DFT results

CaLa<sub>2</sub>In<sub>3</sub> (space group P4/mmm) by Meep, on r2SCAN -> ER of the wire-grid polarizer (WGP) at 365 nm 22.6 dB, pass-axis transmittance of the wire grid at 365 nm 66 %